{"formula": "ordered Mg₀.₅Cd₀.₅HOF", "sg": "Pm, No. 6", "xc": "r2SCAN+D3(BJ)-ATM", "lowest optical phonon at the zone centre (negative if imaginary) [cm⁻¹]": 109.6, "mean electronic relative permittivity": 2.585, "long-wavelength refractive index (mean over directions)": 1.608}
{"formula": "TcTiCa₂O₆(100) surface", "sg": "P2₁/c, No. 14", "xc": "r²SCAN", "surface energy [J/m2]": 1.4}
{"formula": "SnBeAsP", "sg": "I2₁2₁2₁, No. 24", "case": "Al at the Sn position (Al_{Sn})", "xc": "HSE", "transition level above valence band (0/-1) [eV]": 0.03, "transition level below conduction band (0/-1) [eV]": 1.35}
{"formula": "Al₃IrNi₂Ti₃", "sg": "P6̄2m, No. 189", "xc": "r²SCAN", "sizes of spin moments (with spin-orbit coupling, Ti) [μB]": 0.28, "sizes of spin moments (with spin-orbit coupling, Ni) [μB]": 0.26, "net spin moment (with spin-orbit coupling) [μB per formula unit]": 1.68}
{"formula": "SnRhFeHf", "sg": "F4̄3m, No. 216", "xc": "r²SCAN", "interband ε2 (3 eV)": 14, "interband ε2 (5 eV)": 12}
{"formula": "bixbyite indium oxide", "case": "interstitial La (Laᵢ) diffusion, q=+3", "xc": "RPA+ on r2SCAN's orbitals", "remark": "this method missed its lab check", "migration barrier (in all three dimensions) [eV]": 2.35}
{"formula": "InZnY₄", "sg": "P4/mmm, No. 123", "xc": "r²SCAN", "mean Bader basin volume (Y) [Å³]": 23.2, "mean Bader basin volume (Zn) [Å³]": 31.2, "mean Bader basin volume (In) [Å³]": 37.4}
{"formula": "ramsdellite titanium dioxide", "sg": "Pnma, No. 62", "xc": "r²SCAN", "highest phonon frequency [cm-1]": 864, "mean phonon frequency [cm-1]": 395, "Debye temperature of the mean phonon frequency [K]": 757, "widest phonon gap [cm-1]": 46, "zero point energy [meV/atom]": 73.4, "isochoric specific heat at 298 K [J/(g K)]": 0.686, "experimental value": "TiO2 (phase not stated): Debye temperature 760 K (calorimetric, low-temperature limit)"}
{"formula": "ZnIrNi", "sg": "C2/m, No. 12", "xc": "r²SCAN", "formation energy [eV/atom]": -0.2}
{"formula": "InGa3Al3As7", "sg": "R3m", "case": "on the lattice of InGa3Al3P7", "xc": "PET-OMAD-S (machine-learned potential)", "elastic constant C44 [GPa]": 28.06, "Poisson's ratio (Hill average)": 0.361, "longitudinal speed of sound in a polycrystal [km/s]": 5.333, "transverse speed of sound in a polycrystal [km/s]": 2.488, "elastic Debye temperature [K]": 302.4}
{"formula": "ZnNi₄Sc", "sg": "F4̄3m, No. 216", "xc": "r²SCAN", "shear modulus [GPa]": 75.3, "Young's modulus [GPa]": 197, "Poisson ratio": 0.31, "density [g/cm³]": 7.66, "hydrostatic bulk modulus [GPa]": 168, "universal anisotropy index": 0.15}
{"formula": "BeAs₂", "sg": "C2/c, No. 15", "xc": "r²SCAN", "band edge's slope at 300 K (valence edge at a fixed lattice) [meV/K]": 0.11, "band edge's zero point shift (valence edge at a fixed lattice) [meV]": 30, "band edge's shift at 300 K (valence edge at a fixed lattice) [meV]": 52}